Computed values

Q: What does SevenNet-l3i5 (machine-learned potential) give for orthorhombic Ni$_2$Pt$_2$Ag$_5$ [Immm, #71]?
A: The unit cell volume (Z = 2) is 289.0 Å³.

Task: estimate the vdW-DF3-opt1 result for tetragonal La$_2$ScInN$_4$ [P4/mmm, #123].
Answer: unit cell volume 124.6 Å³ and number of formula units Z 1

Task: estimate the r2SCAN result for V3W3Mo [P-1].
Answer: unit cell volume 206.0 Å³ and number of atoms in the cell 14

Task: estimate the r2SCAN result for hexagonal CdMoS$_2$ [P$\bar{6}$m2, #187].
Answer: unit cell volume 81.60 Å³ and number of atoms in the cell 4

Q: What does HSEsol give for cubic Ba$_2$HfSnO$_6$ [Fm$\bar{3}$m, #225]?
A: The unit cell volume is 556.4 Å³, the number of atoms in the cell is 40 and the volume per atom is 13.91 Å³.

Task: estimate the HSE06 result for BaCu3S3 [Cmcm].
Answer: unit cell volume 553.8 Å³ and number of atoms in the cell 28

Q: What does r²SCAN+rVV10 give for orthorhombic Na$_2$S$_3$ [Cmc2$_1$, #36]?
A: The unit cell volume (20 atoms) is 415.4 Å³ and the volume per atom is 20.77 Å³.

Task: estimate the r²SCAN+U result for monoclinic Co$_2$As$_2$O$_5$ [C2/c, #15].
Answer: unit cell volume (Z = 4) 476.6 Å³

Task: estimate the PBE result for layered LiCoO2 [R-3m].
Answer: unit cell volume (hexagonal axes, 12 atoms) 99.74 Å³

Task: estimate the r²SCAN+rVV10 result for monoclinic FeScAlCrTe$_6$ [P2$_1$/m, #11].
Answer: unit cell volume (20 atoms) 601.2 Å³ and volume per atom 30.06 Å³

Q: What does PBEsol give for tetragonal Na$_2$Mn$_2$AsBi [P4mm, #99]?
A: The unit cell volume is 132.8 Å³, the number of formula units Z is 1 and the volume per atom is 22.14 Å³.

Task: estimate the rev-vdW-DF2 result for rhombohedral CaNS$_3$ [R$\bar{3}$, #148].
Answer: unit cell volume (hexagonal axes, 30 atoms) 578.1 Å³